In2SeS (space group P-6m2) was studied in rev-vdW-DF2, where its conventional cell volume equals 227.1 Å³ and its number of atoms in the cell equals 8. Within HSE06, RbO2F2 (space group C2/m) is found to have a unit cell volume (10 atoms) of 197.6 Å³ and a volume per atom of 19.76 Å³. Within r²SCAN, cubic GeTe (space group Fm-3m) is found to have a cell volume V (Z = 4) of 213.3 Å³. Within PBE+D3(BJ), orthorhombic ScB₃N₄ (space group Imm2) is found to have a cell volume V of 166.4 Å³ and a number of atoms in the cell of 16. Cd4MnSeTe4 (space group R3m) was studied in HSE06 (remark: not the ground state), where its unit cell volume (hexagonal axes) equals 1005 Å³, its number of formula units Z equals 3 and its volume per atom equals 33.51 Å³. Within PET-OMat-S (machine-learned potential), NaCaTlGe (space group F-43m) is found to have a unit cell volume (16 atoms) of 415.6 Å³. tetragonal ZnCdMg₂Se₄ (space group P4/mmm) was studied in r²SCAN, where its volume of the unit cell equals 166.8 Å³ and its number of formula units Z equals 1. Within r²SCAN, monoclinic SnAg₃Sb (space group P2₁/m) is found to have a unit-cell volume (10 atoms) of 215.2 Å³. Within LAK, cubic antiperovskite Ni₃MgC is found to have a volume of the conventional unit cell (5 atoms) of 56.15 Å³ and a volume per atom of 11.23 Å³. tetragonal Ru₂RhTa (space group P4/mmm) was studied in PBEsol, where its volume of the conventional unit cell (4 atoms) equals 57.13 Å³. Within r2SCAN+rVV10, monoclinic MnZnPN₃ (space group Cc) is found to have a unit cell volume of 256.8 Å³ and a number of formula units Z of 4. Within r2SCAN+rVV10, orthorhombic CsGeIBr₂ (space group Amm2) is found to have a volume of the unit cell (10 atoms) of 373.2 Å³. Within SevenNet-l3i5 (machine-learned potential), MnVAsBi (space group P3m1) is found to have a volume of the unit cell of 78.21 Å³ and a number of atoms in the cell of 4. Within r2SCAN+SOC, monoclinic SnZnCa (space group C2/m) is found to have a cell volume (12 atoms) of 287.3 Å³ and a volume per atom of 23.94 Å³. triclinic V₂Nb₂ZrHf₃N₈ (space group P1) was studied in r²SCAN, where its conventional cell volume equals 175.1 Å³, its number of atoms in the cell equals 16 and its volume per atom equals 10.94 Å³. Within PBE, tetragonal Cd₃AgPt₃Co (space group P4mm) is found to have a unit cell volume (Z = 1) of 136.9 Å³. monoclinic SnSiO₄ (space group C2) was studied in PBE, where its volume of the conventional unit cell equals 467.1 Å³ and its number of formula units Z equals 4. tetragonal SnHg₂SiAs₄ (space group I4̄) was studied in LDA, where its volume of the conventional unit cell equals 404.6 Å³ and its number of atoms in the cell equals 16. Within SevenNet-0 (machine-learned potential), Ga2AlP2Sb (space group P3m1) is found to have a unit cell volume (6 atoms) of 139.3 Å³ and a volume per atom of 23.21 Å³. Within r2SCAN+rVV10, orthorhombic SnHfTl₂S₅ (space group Cmc2₁) is found to have a unit cell volume (36 atoms) of 936.4 Å³. Within PBEsol, trigonal VSiCSn (space group P3m1) is found to have a unit cell volume of 69.06 Å³ and a number of formula units Z of 1. Within r²SCAN, orthorhombic BeLu₂O₄ (space group Pnma) is found to have a cell volume V of 336.0 Å³ and a number of atoms in the cell of 28. LiInI4O12 (space group P-1) was studied in PET-MAD-S 1.6+D3(BJ) (machine-learned potential), where its volume of the unit cell equals 264.5 Å³ and its number of atoms in the cell equals 18. cubic SnInW₆ (space group Pm3̄) was studied in SevenNet-l3i5 (machine-learned potential), where its unit cell volume (8 atoms) equals 136.3 Å³.